Computed values

## orthorhombic La2Pd4Al5 (Fmmm)
r2SCAN meta-GGA results
r2SCAN resistivity of a square wire of width 8 nm at 300 K, including any spin-orbit correction: 39.8 μΩ cm
electron Drude lifetime τD at T = 300 K from r2SCAN, with spin–orbit correction if any: 11.1 fs
phonon-limited resistivity at 77 K from the Ziman formula (r2SCAN, including any spin-orbit correction): 5.67 μΩ cm
ħω_p (r2SCAN, incl. any SOC correction): 3.67 eV
phonon-limited TCR at 300 K: 0.360 % per K
ρ_max/ρ_min over directions (r2SCAN, SOC-corrected where applicable): 1.89

## tetragonal Zn4AsNI2 (I-4)
r2SCAN meta-GGA results
per-atom electron population of the occupied N(2p) states: 4.9
occupied N 2p band center relative to the valence band maximum: -2.94 eV
per-atom electron population of the occupied I(5p) states: 5.6
occupied I 5p band center relative to the valence band maximum: -2.42 eV